lanthanum lutetium oxide (LaLuO3) (space group Pnma, #62), (100) surface plane, outermost layer 2 O, subsurface LaO by DFT (r2SCAN) -> filled surface states above valence top 0.12 eV, empty surface states below conduction bottom 0.95 eV, tensile surface stress averaged over directions 0.8 N/m
Mg5NiO6 (space group C2/m), (10-1) surface, ending in Mg5NiO6 over Mg5NiO6 by r2SCAN+U -> filled surface states above valence top 0.23 eV, empty surface states below conduction bottom 0.80 eV, tensile surface stress averaged over directions 3.5 N/m
CaGeO5Ti(100) surface (space group C2/c, #15), outermost layer O, subsurface O and CaTiGeO by DFT (r2SCAN) -> filled surface states above valence top 0.46 eV, tensile surface stress averaged over directions 2.2 N/m
Ba3N2O12Si6(10-10) surface (space group P-3, #147), outermost layer Si, subsurface O by DFT (r2SCAN) -> filled surface states above valence top 0.71 eV, empty surface states below conduction bottom 1.11 eV, tensile surface stress averaged over directions -0.2 N/m
Ir3Si5(011) surface (space group P21/c, #14), outermost layer Si, subsurface half a plane of Si, half a plane of Ir4Si2, Ir, half a plane of Si, Si, Si and IrSi by DFT (r2SCAN) -> filled surface states above valence top 0.17 eV, empty surface states below conduction bottom 0.79 eV, tensile surface stress averaged over directions 0.5 N/m
calcium fluoride (CaF2) (space group Pnma, #62), (011) surface plane, outermost layer F, subsurface F and Ca by DFT (r2SCAN) -> filled surface states above valence top 0.41 eV, empty surface states below conduction bottom 0.85 eV, tensile surface stress averaged over directions -0.2 N/m
Al4CdO7(111) surface (space group C2/c, #15), outermost layer Cd, subsurface Al by DFT (r2SCAN) -> filled surface states above valence top 1.01 eV, tensile surface stress averaged over directions 0.0 N/m
O4TiV(001) surface (space group C2/m, #12), outermost layer O, subsurface O and Ti by r2SCAN+U -> filled surface states above valence top 0.41 eV, tensile surface stress averaged over directions 4.4 N/m
La3BiSe6 (space group Cmc21), (010) surface, ending in Bi over 3 Se and 3 La by r2SCAN+rVV10 -> filled surface states above valence top 0.30 eV, empty surface states below conduction bottom 0.72 eV, tensile surface stress averaged over directions -0.1 N/m
double perovskite HoO6RuSr2(010) surface, outermost layer O, subsurface O and Sr by DFT (r2SCAN) (remark: 4f levels left out) -> filled surface states above valence top 0.23 eV, tensile surface stress averaged over directions 0.4 N/m
C2H2AgClN2S2(010) surface (space group P212121, #19), outermost layer H, subsurface S, N and C by r2SCAN+rVV10 -> filled surface states above valence top 0.31 eV, empty surface states below conduction bottom 0.21 eV, tensile surface stress averaged over directions -0.2 N/m
BiGd3O7(001) surface (space group P-1, #2), outermost layer half a plane of Bi, subsurface 2 O by DFT (r2SCAN) -> filled surface states above valence top 0.23 eV, tensile surface stress averaged over directions -0.7 N/m
B4Bi2O10Sr(010) surface (space group P-1, #2), outermost layer half a plane of O, subsurface B by DFT (r2SCAN) -> filled surface states above valence top 0.25 eV, empty surface states below conduction bottom 0.15 eV, tensile surface stress averaged over directions -0.1 N/m
GaLiO4Si(010) surface (space group Pna21, #33), outermost layer Li (out of LiGa), subsurface O, SiO2, O, Ga (out of LiGa) and LiGa by DFT (r2SCAN) -> filled surface states above valence top 1.14 eV, empty surface states below conduction bottom 0.14 eV, tensile surface stress averaged over directions -0.1 N/m
P4S13V2(001) surface (space group P-1, #2), outermost layer S, subsurface S by r2SCAN+rVV10 -> filled surface states above valence top 0.35 eV, tensile surface stress averaged over directions 0.2 N/m
AgBaFS(101) surface (space group P4/nmm, #129), outermost layer S, subsurface AgF by DFT (r2SCAN) -> filled surface states above valence top 0.49 eV, tensile surface stress averaged over directions 0.2 N/m
BaCaO2(101) surface (space group Pnma, #62), outermost layer Ba, subsurface O and Ba by DFT (r2SCAN) -> filled surface states above valence top 0.52 eV, empty surface states below conduction bottom 1.84 eV, tensile surface stress averaged over directions -0.7 N/m
neodymium metaphosphate (NdP3O9) (space group C2221, #20), (010) surface plane, outermost layer 2 O, subsurface 2 P by DFT (r2SCAN) (remark: 4f levels left out) -> filled surface states above valence top 1.35 eV, empty surface states below conduction bottom 0.15 eV, tensile surface stress averaged over directions 1.6 N/m
trilithium phosphate (Li3PO4) (space group Pnma, #62), (210) surface plane, outermost layer Li, subsurface O and Li by DFT (r2SCAN) -> filled surface states above valence top 0.14 eV, tensile surface stress averaged over directions 0.1 N/m
MgAlBO4 (space group Pnma), (100) surface, ending in Mg over 2 O by DFT (r2SCAN) -> filled surface states above valence top 0.52 eV, empty surface states below conduction bottom 2.23 eV, tensile surface stress averaged over directions -4.3 N/m
AgF3Ni(001) surface (space group Cmcm, #63), outermost layer half a plane of AgF, subsurface F by r2SCAN+U -> filled surface states above valence top 0.31 eV, tensile surface stress averaged over directions 0.1 N/m
scottyite (BaCu2O7Si2), (001) surface plane, outermost layer 2 O, subsurface 2 Cu by DFT (r2SCAN) -> filled surface states above valence top 0.22 eV, empty surface states below conduction bottom 0.45 eV, tensile surface stress averaged over directions -0.7 N/m
SrInTaO5 (space group C2/c), (110) surface, ending in O over SrIn, O and O by DFT (r2SCAN) -> filled surface states above valence top 0.21 eV, tensile surface stress averaged over directions 0.2 N/m
AlBa2O6Sb(311) surface (space group Fm-3m, #225), outermost layer half a plane of Sb, subsurface BaO3 by DFT (r2SCAN) -> filled surface states above valence top 0.78 eV, tensile surface stress averaged over directions 0.9 N/m
thortveitite-type zinc pyrovanadate(010) surface, outermost layer Zn, subsurface 2 O by DFT (r2SCAN) -> filled surface states above valence top 0.12 eV, tensile surface stress averaged over directions 0.7 N/m
Er(OH)2Cl (space group P21/m), (10-1) surface, ending in Cl (out of OCl) over Er, O (out of OCl) and H by r2SCAN+rVV10 (remark: 4f levels left out) -> filled surface states above valence top 0.45 eV, tensile surface stress averaged over directions 0.9 N/m
O7Sr3Zr2(100) surface (space group I4/mmm, #139), outermost layer O7Sr3Zr2, subsurface O7Sr3Zr2 by DFT (r2SCAN) -> filled surface states above valence top 0.34 eV, empty surface states below conduction bottom 0.18 eV, tensile surface stress averaged over directions 1.0 N/m
strontium monofluorophosphate (SrPO3F) (space group P21/c, #14), (010) surface plane, outermost layer O, subsurface O by DFT (r2SCAN) -> filled surface states above valence top 0.52 eV, tensile surface stress averaged over directions 0.7 N/m
B6GaO18ScSr6(11-20) surface (space group R-3, #148), outermost layer SrO, subsurface Sr by DFT (r2SCAN) -> filled surface states above valence top 0.42 eV, tensile surface stress averaged over directions 0.6 N/m